Computed values

r2SCAN+SOC predicts that the Hf-Zn-Al compound Hf5Zn2Al (space group I4/mmm, no. 139) (remark: doubtful: it includes the strain energy of another functional's geometry) has a formation energy from the elements of -0.22 eV/atom.
r2SCAN+SOC predicts that the Cr-Co-Ir compound CrCoIr6 (space group P4/mmm, no. 123) has a spin magnetization μ₀M of 0.19 T.
r2SCAN gives Sr3CaNi (space group Pm-3m) a Drude plasma energy ħΩ_p of 3.00 eV, an RMS Fermi velocity of 4.62 ×10⁵ m/s and a ρ0 × λ of 27.1 ×10⁻¹⁶ Ω m².
r2SCAN gives the Hf-Ni-Pd compound Hf2NiPd (space group C2/m, no. 12) a density of states at the Fermi level with spin-orbit coupling of 0.55 per eV per atom.
r2SCAN+D3(BJ) gives Ba2HfOS3 (space group Immm) a harmonic average of the effective mass of holes over crystal directions of 0.657 m_0.
r2SCAN gives In2ZnSeS3 (space group Cm, no. 8) (remark: without LO-TO splitting) a highest Γ-point phonon frequency of 331 cm-1.
r2SCAN predicts that the Fe-Sn compound FeSn3 (space group Cmce, no. 64) has an average volume per atom of 22.8 Å³ per atom.
r2SCAN gives β-NbH(110) surface (top layer a half layer of NbH2, then Nb) a WF of 3.98 eV.
r2SCAN+U predicts that VOF2 (space group Cc, no. 9) has an onset of opposite-spin states below the top of the valence band of 0.16 eV and an onset of opposite-spin states above the bottom of the conduction band of 0.33 eV.
r2SCAN predicts that Ta6CN2 (space group P-31m, no. 162) has a mean atoms-in-molecules (AIM) basin volume for Ta of 15.1 Å^3, a mean atoms-in-molecules (AIM) basin volume for C of 10.8 Å^3 and a mean atoms-in-molecules (AIM) basin volume for N of 9.8 Å^3.
r2SCAN gives Zr2PbC (space group P63/mmc) a main component Vzz of the EFG tensor at Zr of 4.11 ×10²¹ V/m², a ηQ(Zr) of 0.00, a Zr quadrupolar coupling magnitude of 17.5 MHz, a Zr NQR frequency ν_NQR (highest line) of 5.25 MHz, a main component Vzz of the EFG tensor at Pb of -67.1 ×10²¹ V/m² and a ηQ(Pb) of 0.00.
r2SCAN+rVV10 predicts that BaSrMgSb2 (space group Cmc21) has a calculated bandgap energy of 0.83 eV.
r2SCAN gives a film with its surfaces parallel to the (11-20) planes of NbInS2 (niobium indium sulfide) (thickness of about 8 Å, with substitution of the outermost Nb by V) a density of states N(E) averaged over approximately EF ± 0.2 eV of 0.360 states/eV per atom, a degree of spin polarisation around EF of 48.90 % and a highest spin magnetic moment among all atomic sites of 1.620 μ_B.
r2SCAN gives In2Sc6ON (space group Fm-3m, no. 225) a CIELAB lightness of 75, an a* coordinate in CIELAB color space of -3, a b* of -4 and a C*ab of 5.
r2SCAN+rVV10 gives the Ba-Au-Bi compound Ba2AuBi5 (space group I4mm, no. 107) a N_5d(EF) of Ba in states/(eV·Ba atom) of 0.33, a N_5d(EF) of Au in states/(eV·Au atom) of 0.15, a N_6s(EF) of Bi in states/(eV·Bi atom) of 0.039 and a N_6p(EF) of Bi in states/(eV·Bi atom) of 0.61.
r2SCAN gives Mg2Rh4Zn2B (magnesium rhodium zinc boride) (space group I4/mmm, no. 139) a N_4d(EF) of Rh in states/(eV·Rh atom) of 0.41, a N_3d(EF) of Zn in states/(eV·Zn atom) of 0.009 and a N_2p(EF) of B in states/(eV·B atom) of 0.16.